Simulation summary

Ac₂O₃ (0001)/SiO₂ (110) [I-42d], lattice match 2 / r²SCAN+rVV10 with HSE06 band edges / valence band offset (Ac₂O₃ relative to SiO₂): 3.25 eV / conduction band offset (Ac₂O₃ relative to SiO₂): 0.304 eV
AlGaN₂ (100) [wurtzite (11-20)]/Zn₂PN₃ (100) / r²SCAN+rVV10 with HSE06 band edges / valence band offset (AlGaN₂ relative to Zn₂PN₃): 0.209 eV / conduction band offset (AlGaN₂ relative to Zn₂PN₃): 0.386 eV